Computed values

Q: What does PBE give for AlCu2GaO4 [P-3m1, trigonal]?
A: The cell volume V is 86.73 Å³, the number of formula units Z is 1 and the volume per atom is 10.84 Å³.

Task: estimate the vdW-DF3-opt2 result for BiClI2O6 [C2, monoclinic].
Answer: cell volume V 353.2 Å³, number of formula units Z 2 and volume per atom 17.66 Å³

Q: What does HSE06 give for AgAlTe2 [I-42d]?
A: The conventional cell volume is 492.8 Å³ and the number of formula units Z is 4.

Q: What does revTPSS give for Ca2PoTe [P4/mmm, tetragonal]?
A: The cell volume V is 134.4 Å³ and the number of formula units Z is 1.